Simulation summary

1. CdSiSb2 [I-42d]: HSE06+SOC electrical conductivity per relaxation time σ/τ of the undoped material at 600 K 0.00057 ×10¹⁸ per Ω m s, electrical conductivity per relaxation time σ/τ of the undoped material at 900 K 0.021 ×10¹⁸ per Ω m s
2. RhAsS [Pca21]: HSE high-frequency dielectric constant ε∞ 14.4, refractive index (RI) 3.79, double refraction 0.061, below-gap reflectance 0.340, optical polarizability 9.56 Å³ per formula unit
3. PbZrV2O8 [P-3m1]: r²SCAN energy above the ground-state hull 32 meV/atom, energy of cohesion 6.03 eV/atom, density ρ 4.62 g/cm^3, spin-orbit-corrected formation energy per atom -2.615 eV/atom
4. Ba2RhPt [R3m]: r²SCAN+rVV10 atomic volume 36.3 Å3/atom
5. Ca2GeSi [P21/m]: r²SCAN reflectance at 450 nm 43 %, reflectance at 550 nm 41 %, reflectance at 633 nm 34 %, reflectance at 650 nm 33 %
6. Pb2HgO2Cl2 [C2/m]: r²SCAN+rVV10 and r²SCAN average longitudinal optical (LO) phonon energy 26 meV
7. BaNi2P4 [I4/mmm]: r²SCAN ω_max 455 1/cm
8. NbSe3 [P21/m]: r²SCAN+rVV10 principal EFG component Vzz at the Nb site 5.98 ×10²¹ V/m², quadrupole asymmetry parameter for niobium 0.21, absolute value of the nuclear quadrupole coupling constant of niobium 46.3 MHz, highest ν_NQR(Nb) 7.69 MHz
9. V2O3(SeO3)2 [P21/c], hole trapped by its own lattice distortion: r²SCAN+rVV10 polaron self-trapping energy 0.55 eV, level position above the VBM 1.79 eV, strain energy of the distorted lattice 1.24 eV
10. YScSe [P4/nmm], on the lattice of YScTe: HSE03 calculated energy band gap 0.00 eV
11. Ta3CuAl2C [Fd-3m]: r²SCAN atomic volume 14.1 Å3/atom
12. Ag3Zn6Ga2 [C2/m]: r²SCAN principal EFG component Vzz at the Ga site -4.58 ×10²¹ V/m², quadrupole asymmetry parameter for gallium 0.27, absolute value of the nuclear quadrupole coupling constant of gallium 19.0 MHz, highest ν_NQR(Ga) 9.59 MHz
13. Hf3Zn5 [Cmcm]: r²SCAN calculated energy band gap 0.00 eV
14. Tl3SmBi2S6 [C2/m]: HSE (remark: 4f levels left out) calculated energy band gap 1.54 eV
15. UBiSb [P4/nmm]: r²SCAN+rVV10 DOS at the Fermi level 0.51 per eV per atom
16. MnInGaBr4 [P21/m]: r²SCAN+U+rVV10 mean atomic spin moment of manganese including its induced spin density 5 Bohr magnetons